Computed values

When RbCuIrCl6 (C2) is calculated with r²SCAN+rVV10, the Cu quadrupolar coupling constant C_Q (absolute value) is 87.9 MHz and the maximum copper nuclear quadrupole resonance (NQR) frequency is 44.0 MHz.